r2SCAN gives KZn(SO4)Cl (space group No. 143) a magnetic moment of 0.00 Bohr magnetons per atom.

PBE predicts that zinc-blende aluminum arsenide (space group No. 216) has a magnetic moment of 0.00 Bohr magnetons per atom.

r2SCAN predicts that magnesium platinum hydride (MgPtH6) (space group No. 148) has a magnetic moment of 0.00 Bohr magnetons per atom.

r²SCAN+rVV10 gives vanadium dihydride (space group No. 139) a magnetic moment of 0.00 Bohr magnetons per atom.

r2SCAN gives intermetallic FeNiSn4 (space group No. 97) a magnetic moment of 0.00 Bohr magnetons per atom.

PBEsol gives ThRhP (space group P63/mmc) a magnetic moment of 0.00 Bohr magnetons per atom.

r2SCAN predicts that CsSi2P3 (space group No. 115) has a magnetic moment of 0.00 Bohr magnetons per atom.

optB86b-vdW predicts that TlIn3Br4 (space group Pmm2) has a magnetic moment of 0.00 Bohr magnetons per atom.